Calculated properties

PtCoMn$_{6}$ in No. 123 by DFT (r2SCAN) -> E_above_hull 74 meV/atom, E$_{coh}$ 3.97 eV/atom, DOS at E$_{F}$ 0.36 per eV per atom, Sommerfeld parameter γ from the bare DOS at E$_{F}$ 6.88 mJ/(mol K²), crystallographic density D$_{x}$ 9.00 g/cc, formation energy per atom including spin-orbit coupling -0.248 eV/atom